| Formula | Space group | Theory | Remark | Result |
|---|---|---|---|---|
| Ca₂AuBi | Fm3̄m | r²SCANh | - | cell volume (16 atoms) 435.8 Å³; volume per atom 27.24 Å³ |
| CaRu₂BSi₂ | P4/mmm | r2SCAN | - | cell volume 89.70 Å³; number of atoms in the cell 6 |
| Ag2HgSiSTe3 | Cm | PBE0-1/3 | - | cell volume V 471.9 Å³; number of formula units Z 2; volume per atom 29.49 Å³ |
| HfNbF6 | Fm-3m | PBEsol | doubtful: a missing or small moment may come from starting with too little spin, or none | unit cell volume 558.0 Å³; number of formula units Z 4 |
| YHf₂N₃ | P3̄m1 | r2SCAN | - | unit cell volume (Z = 1) 74.11 Å³ |
| Ce₂Zn₁₇ | R3̄m | r2SCAN | - | volume of the unit cell (hexagonal axes) 911.4 Å³; number of formula units Z 3; volume per atom 15.99 Å³ |
| NaLiMnI₄ | I4̄ | PBE0-1/3 | - | unit cell volume 591.3 Å³; number of atoms in the cell 14; volume per atom 42.23 Å³ |
| ZrTa₂C₂ | Immm | r²SCAN+rVV10 | - | cell volume V 138.5 Å³; number of atoms in the cell 10 |
| Al₂InGa₅As₇Sb | Pm | r2SCAN | - | cell volume V 387.9 Å³; number of formula units Z 1; volume per atom 24.24 Å³ |
| Ti₃MoCo₄ | R3̄m | r2SCAN | - | unit cell volume (hexagonal axes, 24 atoms) 321.5 Å³ |
| Mg₂C₃ | C2/m | LDA | - | cell volume 106.2 Å³; number of formula units Z 2 |
| SiSn | R-3m | PBE | - | cell volume (hexagonal axes) 333.4 Å³; number of atoms in the cell 12 |
| Y₉Hf₁₀N₂₀ | P1̄ | r2SCAN | - | cell volume V (Z = 1) 511.3 Å³; volume per atom 13.11 Å³ |
| YBiTeS2 | P3m1 | r²SCAN+rVV10 | - | unit cell volume (Z = 1) 141.4 Å³ |
| Cd₂TiO₄ | Pbam | r2SCAN | - | volume of the unit cell (14 atoms) 166.9 Å³ |
| YFeO₃ | Pm3̄m | PBE | - | volume of the unit cell 53.63 Å³; number of formula units Z 1 |
| Zn₄Si₂O₇(OH)₂ | Cm | r2SCAN | - | cell volume V 450.2 Å³; number of formula units Z 2 |
| YGaO₃ | R3̄c | revPBE | - | unit cell volume (hexagonal axes) 350.8 Å³; number of formula units Z 6; volume per atom 11.69 Å³ |
| Al3B2 | Cmmm | r2SCAN | - | unit cell volume 111.7 Å³; number of formula units Z 2 |
| NbVAl₆ | P4/mmm | LDA | - | cell volume (8 atoms) 117.6 Å³ |
| Zr₃V₂CrAs₃ | I4/mmm | PBEsol | - | cell volume V 579.2 Å³; number of formula units Z 4; volume per atom 16.09 Å³ |
| AuI₂Cl | P4̄2₁m | LDA | - | cell volume V (Z = 4) 489.4 Å³ |
| HfCoSn | P6̄2m | PBEsol | - | unit-cell volume 150.3 Å³; number of formula units Z 3 |
| Li₂MgIn | Fm3̄m | MS2 | - | unit cell volume 294.2 Å³; number of formula units Z 4 |